Computed values

r²SCAN+rVV10 predicts that tin ditelluride [P6$_{3}$mc] has a ρλ product along the least favorable axis of 55.7 ×10⁻¹⁶ Ω m².